Computed values

Cs2BaHgBr6 (P21/c)
functional: r2SCAN+rVV10
mean Cs Bader volume: 40.3 Å3
mean Ba Bader volume: 27.6 Å3
mean Hg Bader volume: 20.9 Å3
mean Br Bader volume: 42.4 Å3

FeCuGe4 (I4/mcm)
functional: r2SCAN
mean Fe Bader volume: 11.3 Å3
mean Cu Bader volume: 12.4 Å3
mean Ge Bader volume: 16.3 Å3

InTe (P4/m)
functional: r2SCAN+rVV10
mean In Bader volume: 26.3 Å3
mean Te Bader volume: 44.5 Å3

RhPd2Cu9 (P4/mmm)
functional: r2SCAN
mean Rh Bader volume: 15.6 Å3
mean Pd Bader volume: 15.6 Å3
mean Cu Bader volume: 11.2 Å3

CePdI6 (P-31m)
functional: r2SCAN+rVV10
mean Ce Bader volume: 20.1 Å3
mean Pd Bader volume: 17.9 Å3
mean I Bader volume: 45.7 Å3

Cu3Au13 (Amm2)
functional: r2SCAN
mean Cu Bader volume: 11.6 Å3
mean Au Bader volume: 17.7 Å3

Ti3Au2Zn4 (C2/m)
functional: r2SCAN
mean Ti Bader volume: 11.4 Å3
mean Au Bader volume: 23.4 Å3
mean Zn Bader volume: 15.1 Å3

KUNbO6 (Pnma)
functional: r2SCAN
mean K Bader volume: 19.0 Å3
mean U Bader volume: 14.3 Å3
mean Nb Bader volume: 9.0 Å3
mean O Bader volume: 14.8 Å3

Cu2AuGa (P4/mmm)
functional: r2SCAN
mean Cu Bader volume: 11.8 Å3
mean Au Bader volume: 19.0 Å3
mean Ga Bader volume: 12.8 Å3

Nb3O7F (Cmmm)
functional: r2SCAN
mean Nb Bader volume: 9.2 Å3
mean O Bader volume: 15.7 Å3
mean F Bader volume: 13.7 Å3

Sc4Rh3Ge (Pmmm)
functional: r2SCAN
mean Sc Bader volume: 10.4 Å3
mean Rh Bader volume: 23.8 Å3
mean Ge Bader volume: 23.5 Å3

Ti2Zn2Ga (Cmmm)
functional: r2SCAN
mean Ti Bader volume: 12.1 Å3
mean Zn Bader volume: 17.4 Å3
mean Ga Bader volume: 18.6 Å3

NaMoF4 (P21/c)
functional: r2SCAN+U
mean Na Bader volume: 8.4 Å3
mean Mo Bader volume: 13.0 Å3
mean F Bader volume: 15.6 Å3

HgGa2Br8 (C2/c)
functional: r2SCAN+rVV10
mean Hg Bader volume: 21.4 Å3
mean Ga Bader volume: 12.7 Å3
mean Br Bader volume: 37.0 Å3

Nb2N3 (Pnma)
functional: r2SCAN
mean Nb Bader volume: 9.7 Å3
mean N Bader volume: 10.2 Å3

Ti3Pt4Al (Pmma)
functional: r2SCAN
mean Ti Bader volume: 9.6 Å3
mean Pt Bader volume: 21.6 Å3
mean Al Bader volume: 6.5 Å3

HfZr2Ni4Bi2Sb2 (I-42m)
functional: r2SCAN
mean Hf Bader volume: 14.9 Å3
mean Zr Bader volume: 14.9 Å3
mean Ni Bader volume: 16.7 Å3
mean Bi Bader volume: 28.5 Å3
mean Sb Bader volume: 29.2 Å3

InTe2Se (P21/m)
functional: r2SCAN+rVV10
mean In Bader volume: 21.2 Å3
mean Te Bader volume: 33.8 Å3
mean Se Bader volume: 30.1 Å3

YCoSi3 (Cmmm)
functional: r2SCAN
mean Y Bader volume: 14.4 Å3
mean Co Bader volume: 15.1 Å3
mean Si Bader volume: 17.2 Å3

Fe3Mo5N8 (C2/m)
functional: r2SCAN
mean Fe Bader volume: 9.0 Å3
mean Mo Bader volume: 10.6 Å3
mean N Bader volume: 9.6 Å3

Mg5Ag3 (I4/mcm)
functional: r2SCAN
mean Mg Bader volume: 7.4 Å3
mean Ag Bader volume: 39.2 Å3

Cu2V2O7 (C2/c)
functional: r2SCAN+U
mean Cu Bader volume: 11.8 Å3
mean V Bader volume: 6.8 Å3
mean O Bader volume: 13.6 Å3

YMgScSe4 (Imma)
functional: r2SCAN+rVV10
mean Y Bader volume: 14.8 Å3
mean Mg Bader volume: 7.1 Å3
mean Sc Bader volume: 10.9 Å3
mean Se Bader volume: 37.6 Å3

MnFeIr2 (P4/mmm)
functional: r2SCAN
mean Mn Bader volume: 9.5 Å3
mean Fe Bader volume: 9.6 Å3
mean Ir Bader volume: 17.5 Å3